[DFT-PBEsol] InNaS2 in P-3m1: mean clamped-ion dielectric constant = 6.077, zero-frequency electronic refractive index (directional average) = 2.465, birefringence (n_e − n_o) = -0.358
[r2SCAN+D3(BJ)-ATM] Ge2HfO8Ti in I-4, under 2 GPa pressure: mean clamped-ion dielectric constant = 5.152, zero-frequency electronic refractive index (directional average) = 2.270, birefringence (n_e − n_o) = -0.088